DFT results

Calculations on LaYTe (I4/mmm, tetragonal) with DFT (PBE) yield a formation energy of -0.95 eV/atom.
Calculations on Li<sub>2</sub>Cd<sub>3</sub>PbBi<sub>4</sub> (P4/mmm, tetragonal) with r2SCAN meta-GGA yield a formation energy of -0.04 eV/atom.